1. AlC$_4$N$_2$H$_4$Br$_3$ (space group C2/c): r2SCAN+rVV10 (remark: without LO-TO splitting) highest phonon wavenumber at q = 0 (without LO–TO splitting) 3210 1/cm